Simulation summary

PBEsol gives the (001) surface of C1 O3 Zr8 (C2/m) a surface energy γ of 1.82 J/m2.

r2SCAN+rVV10 gives the (201̄) surface of In2 Sn1 (C2/m) a surface energy γ of 0.54 J/m2.

r²SCAN gives the (001) surface of CaNiSn2 (Cmcm) (ending in Sn over CaNi) a surface energy γ of 0.79 J/m2.

r2SCAN+SOC predicts that the (110) surface of HfZr4Zn (P4/mmm) (6.6 Å film) has a surface energy γ of 1.61 J/m2.

r²SCAN predicts that the (10-1) surface of Zn2Al2S5 (P21) has a surface energy γ of 0.34 J/m2.

r2SCAN+rVV10 gives the (211) surface of pyrochlore yttrium hafnate a surface energy γ of 2.06 J/m2.

vdW-DF-cx predicts that the (010) surface of Ag1 As3 Ge2 (Cc) (film 6.1 angstroms in thickness) (remark: doubtful: it includes the strain energy of another functional's geometry) has a surface energy γ of 0.69 J/m2.

r2SCAN+rVV10 predicts that the (011̄5) surface of In1 Sb1 Sn3 (R3m) has a surface energy γ of 0.72 J/m2.

r²SCAN gives the (110) surface of β-lead dioxide (P4₂/mnm) a surface energy γ of 0.81 J/m2.

r²SCAN gives the (120) surface of Nb5 Sb4 (I4/m) a surface energy γ of 0.95 J/m2.

r²SCAN gives the (111) surface of C1 Sc1 W1 (F4̄3m) a surface energy γ of 2.00 J/m2.

r2SCAN+rVV10 gives the (101̄) surface of As2 Cs1 Te4 (P1) (remark: perhaps lowered by a distortion) a surface energy γ of 0.26 J/m2.

r2SCAN+rVV10 predicts that the (102) surface of La1 O1 P1 Zn1 (P4/nmm) has a surface energy γ of 0.89 J/m2.

r²SCAN gives the (301) surface of Co1 Ru9 Tc3 (Pm) a surface energy γ of 2.55 J/m2.

r²SCAN predicts that the (201) surface of Ni1 S4 Y5 (C2/m) (non-spin-polarized) has a surface energy γ of 0.95 J/m2.

r²SCAN gives the (100) surface of Cu3 S2 Se2 Ta1 (Cmm2) a surface energy γ of 0.61 J/m2.